## Mg2SnGeAs4 [I-4]
r2SCAN meta-GGA results
cell volume per atom: 26 Å^3/atom

## GaSiTe [R-3m]
HSE06 hybrid DFT results
calculated energy band gap: 1.2 eV